r2SCAN+rVV10 predicts that BaMnSe$_4$Si (space group P2$_1$/m) has an elastic constant (C11) of 61.6 GPa, an elastic constant (C12) of 17.2 GPa, an elastic constant (C13) of 30.0 GPa, an elastic constant (C22) of 68.3 GPa, an elastic constant (C23) of 11.8 GPa and an elastic constant (C33) of 76.8 GPa.
r2SCAN+rVV10 predicts that Mo(110) on Sr-ended SrHfO3(010) (orthorhombic perovskite structure) has a spacing of 2.41 Å.
HSE06+BSE gives Rb2MgCdF6 (space group Fm-3m) a binding energy of the lowest direct exciton of 1.662 eV, an energy of the lowest bright exciton of 5.953 eV and a refractive index at 589 nm with excitons of 1.566.
DFT-r2SCAN gives TlMgInCl6 (space group P312) (remark: without LO-TO splitting) a top optical phonon of 288 cm⁻¹.
DFT-r2SCAN predicts that Ca$_4$LaZn$_5$ (space group P4/mmm) has a resistivity times mean free path along worst axis of 17.9 ×10⁻¹⁶ Ω m² and a spin polarisation of current of -4 %.
DFT-r2SCAN predicts that Ca2PdAu3Al4 (space group P-4m2) has a bulk modulus of 89 GPa.
r2SCAN with HSE06 band edges predicts that the point defect F$_{\mathrm{O}}$ in AgCoO$_2$ (space group P6$_3$/mmc) (site 4e at 0 0 0.09) (remark: further charges may be stable) has a zero phonon line (hole capture at charge 0) of 2.03 eV, a relaxation energy (hole capture at charge 0) of 0.07 eV, an emission peak if radiative (hole capture at charge 0) of 1.95 eV and an emission width at 300 K (hole capture at charge 0) of 0.15 eV.
r2SCAN+rVV10 gives Sb$_{10}$Se$_3$ (space group R$\bar{3}$m) a vibrational free energy (50 K) of 17 meV/atom, a vibrational free energy (100 K) of 10 meV/atom, a vibrational free energy (200 K) of -20 meV/atom, a vibrational free energy (298 K) of -62 meV/atom, a vibrational free energy (600 K) of -235 meV/atom and a vibrational free energy (1000 K) of -524 meV/atom.
r2SCAN+rVV10 predicts that GaCrSe3 (space group Cmc21) has an electron mass within layers of 5.5 m_e, an electron density of states mass of 8.3 m_e, an effective density of conduction states at 300 K of 6e+20 per cm³, a distance to the next conduction band of its spin of 0.15 eV, a hole mass of 0.80 m_e and a hole mass within layers of 1.4 m_e.
r2SCAN with HSE06 band edges gives ZnTe(001) with a TaNi$_2$Ga overlayer (remark: this method failed its lab check) an electron barrier of 1.44 eV and a hole barrier of 0.52 eV.
DFT-r2SCAN predicts that Cu2ZnGeSe2S2 (space group Fmm2) has a mean phonon frequency (Cu) of 122 cm-1, a mean phonon frequency (Zn) of 139 cm-1, a mean phonon frequency (Ge) of 196 cm-1, a mean phonon frequency (Se) of 163 cm-1 and a mean phonon frequency (S) of 270 cm-1.
DFT-r2SCAN gives CaGa$_4$O$_7$ (space group C2/c) (at 600 K) a frequency below which heat is carried in 100 nm grains (50%) of 71 cm-1 and a frequency below which heat is carried in 100 nm grains (90%) of 230 cm-1.
r2SCAN+rVV10 predicts that SrPd2Bi2 (space group C2/m) has a volume of 25.6 Å³ per atom.
r2SCAN+rVV10 predicts that the W(110) (Im$\bar{3}$m)/SiGe(110) (F$\bar{4}$3m) interface (remark: this method failed a lab check: work of separation) has a work of separation of 3.91 J/m².
DFT-r2SCAN gives AgLaSeTe (space group P2$_1$/c) a r2SCAN gap without the coupling of 0.93 eV.
DFT-r2SCAN gives the (10$\bar{1}$1) surface of hexagonal O$_3$Y$_2$ (space group P$\bar{3}$m1) (22.1 Å film) a surface energy of 2.08 J/m². Experimentally, O3Y2 (cubic, Ia-3) has a mean surface energy of 1.66 J/m² (surface enthalpy).
r2SCAN+rVV10 gives Tl2MnSb2S6 (space group C2/m) a field gradient Vzz (Sb) of 2.16 ×10²¹ V/m², a field gradient's asymmetry (Sb) of 0.43, a quadrupole coupling size (Sb) of 28.4 MHz and a highest NQR line (Sb) of 8.24 MHz.
DFT-HSE06 gives Al$_{\mathrm{Si}}$-P$_{\mathrm{Si}}$ in zircon (O$_4$SiZr) a net spin moment (charge +1) of 1 μB, a net spin moment (charge 0) of 0 μB and a net spin moment (charge -2) of 0 μB.
DFT-HSE06 predicts that K3AgTe4 (space group Immm) has a computed band gap of 0.00 eV.
r2SCAN+rVV10 with HSE06 band edges predicts that P63/mmc WSe2(0001) on I41/a NbO2(100) has a valence offset (film less substrate) of 0.06 eV and a conduction offset (film less substrate) of -0.04 eV.
r2SCAN+U predicts that Ruddlesden-Popper Fe$_2$O$_6$Sr$_3$ has a rms displacement along one axis at 298 K (Sr) of 0.078 Å, a rms displacement along one axis at 298 K (Fe) of 0.065 Å and a rms displacement along one axis at 298 K (O) of 0.091 Å.
DFT-HSE06 gives Au$_2$BaTe$_2$ (space group I4$_1$/amd) a computed band gap of 1.77 eV.
r2SCAN shifted to the HSE06 gap predicts that TlAl(BO3)2 (space group R-3) has an onset of direct absorption at 1 per μm of 4.29 eV, a computed onset above band gap of 0.27 eV, an onset of direct absorption at 10 per μm of 4.92 eV, a direct absorption at 589 nm of 0.00 per μm and an efficiency of an ideal solar cell 0.5 μm thick by direct absorption of 0.0 %.
r2SCAN+rVV10 predicts that GaS (space group C2/m) (at 600 K) has a cubic forces at classical thermal displacements percent of harmonic of 24, a four phonon percent of heat carrying phonons scattering of 17 and a tunnelling percent of conductivity of 3.